| Formula | Space group | Method | Result |
|---|---|---|---|
| Pd6LuNaO8 | Pm-3, no. 200 | PBEsol, quasi-harmonic to first order | average linear thermal expansion coefficient from 300 to 1000 K calculated with PBEsol 8.9 10⁻⁶/K; orientationally averaged linear TEC α at T = 300 K (GGA-PBEsol) 7.4 10⁻⁶/K; average Grüneisen parameter at 300 K (PBEsol) 1.39; thermal pressure coefficient αK_T at 300 K (PBEsol) 3.95 MPa/K |
| Pt2Pd2Ca2As3 | I-4m2, no. 119 | PBEsol, quasi-harmonic to first order | average linear thermal expansion coefficient from 300 to 1000 K calculated with PBEsol 10.1 10⁻⁶/K; orientationally averaged linear TEC α at T = 300 K (GGA-PBEsol) 9.7 10⁻⁶/K; average Grüneisen parameter at 300 K (PBEsol) 1.55 |
| Hg2CeCa | Fm-3m, no. 225 | PBEsol, quasi-harmonic to first order | average linear thermal expansion coefficient from 300 to 1000 K calculated with PBEsol 16.8 10⁻⁶/K; orientationally averaged linear TEC α at T = 300 K (GGA-PBEsol) 15.8 10⁻⁶/K; average Grüneisen parameter at 300 K (PBEsol) 1.54; thermal pressure coefficient αK_T at 300 K (PBEsol) 2.52 MPa/K |